Computed values

Q: What does PET-OMAD-S (machine-learned potential) give for Rh₅Cd (space group P4/mmm) (+2.4% strain applied along the [110] axis)?
A: The frequency of the lowest Γ-point optical mode (negative values denote imaginary frequencies) is 77.45 cm^-1.

Q: What does HSE06 give for NiCuBi₂ (space group P3̄m1)?
A: The frequency of the lowest Γ-point optical mode (negative values denote imaginary frequencies) is 74.12 cm^-1.